Computed values

When LaAlGe2O7 (P21/c) is calculated with r2SCAN+rVV10, the electron polaron level below the CBM is 2.53 eV and the electron self-trapping energy is 0.51 eV. We ran r²SCAN on bismutocolumbite (bismuth orthoniobate) and found that its electron polaron level below the CBM is 0.90 eV and its electron self-trapping energy is 0.25 eV.